Calculated properties

Cu3P2Se8 (P-3m1) by r2SCAN+rVV10 → unit cell volume (Z = 1) 312.0 Å³
monoclinic Mo2NbV (P2/m, monoclinic) by PET-OMAD-S (machine-learned potential) → unit cell volume 60.93 Å³, number of formula units Z 1
tetragonal InNi5Te (P4/mmm, tetragonal) by r2SCAN+rVV10 → unit cell volume 96.62 Å³, number of atoms in the cell 7
orthorhombic HgSTe4Zn4 (F222, orthorhombic) by DFT-PBEsol → unit cell volume 1089 Å³, number of formula units Z 4
tetragonal tin (I4_1/amd, tetragonal) by DFT-r2SCAN → unit cell volume (4 atoms) 141.5 Å³
triclinic As7BiO12 (P1, triclinic) by rev-vdW-DF2 → unit cell volume (20 atoms) 302.7 Å³
tetragonal HfNiSi2 (P4/nmm, tetragonal) by r2SCAN+rVV10 → unit cell volume 117.1 Å³, number of atoms in the cell 8
Ba5Ga2Al3Sn (P-6m2) by DFT-r2SCAN → unit cell volume 347.7 Å³, number of atoms in the cell 11
monoclinic C2NO3Y6 (C2/m, monoclinic) by DFT-HSE06 → unit cell volume (24 atoms) 355.2 Å³
Nb2AsP (R3m) by DFT-r2SCAN → unit cell volume (hexagonal axes) 204.9 Å³, number of formula units Z 3, volume per atom 17.07 Å³
orthorhombic Cd3Hg2S3Se2 (Imm2, orthorhombic) by DFT-PBEsol → unit cell volume 528.3 Å³, number of formula units Z 2
hexagonal ordered Al0.5In0.5N (P-6m2, hexagonal) by PBE+D3(BJ) → unit cell volume (4 atoms) 69.55 Å³, volume per atom 17.39 Å³